Crystal; Symmetry; Case; Theory; Result
AgNiBa₄O₈; #65; -2% uniaxial strain along [100]; PET-OMat-S (machine-learned potential); "energy relative to the unstrained cell 2.417 meV/atom; uniaxial stress, positive in tension -2.476 GPa"
AlSrGeH; #156; +1% biaxial strain in the (10-10) plane; MS2; "energy relative to the unstrained cell 1.106 meV/atom; mean in-plane stress, positive in tension 1.047 GPa"
Sc₂Te₃; #70; +1.5% biaxial strain in the (100) plane, other dimensions held; DFT (PBEsol); "energy relative to the unstrained cell 3.652 meV/atom; mean in-plane stress, positive in tension 1.379 GPa"
InAl3P3As; Pmm2; -0.75% biaxial strain in the (001) plane; DFT-LDA; "energy relative to the unstrained cell 0.909 meV/atom; mean in-plane stress, positive in tension -0.907 GPa"
cristobalite-type AlPO₄; #82; +2.25% uniaxial strain along [100], other dimensions held; DFT (PBEsol); "energy relative to the unstrained cell 1.182 meV/atom; uniaxial stress, positive in tension 1.499 GPa"
Cs4Ca2Cl4IBr3; Amm2; +1% uniaxial strain along [010]; DFT (PBEsol); "energy relative to the unstrained cell 0.284 meV/atom; uniaxial stress, positive in tension 0.277 GPa"
MoW₃S₃Se₅; #156; +2% biaxial strain in the (0001) plane; rVV10; "energy relative to the unstrained cell 11.02 meV/atom; mean in-plane stress, positive in tension 4.219 GPa"
Sn₇S₂Se₂Te₃; #166; +2.4% biaxial strain in the (0001) plane; SG4; "energy relative to the unstrained cell 6.771 meV/atom; mean in-plane stress, positive in tension 1.671 GPa"
CuSrO₆I; #149; -0.75% uniaxial strain along [1-100]; SevenNet-0+D3(BJ) (machine-learned potential); "energy relative to the unstrained cell 0.197 meV/atom; uniaxial stress, positive in tension -0.626 GPa"
Hg₄BeSe₅; #82; +1.6% biaxial strain in the (100) plane; SOGGA; "energy relative to the unstrained cell 2.299 meV/atom; mean in-plane stress, positive in tension 0.924 GPa"
H₄NF; #215; +4.5% shear strain between [110] and [001]; r2SCAN meta-GGA; "energy relative to the unstrained cell 0.799 meV/atom; shear stress 0.988 GPa"
ZnHgSSe; #156; +3% biaxial strain in the (0001) plane; optPBE-vdW; "energy relative to the unstrained cell 10.62 meV/atom; mean in-plane stress, positive in tension 2.219 GPa"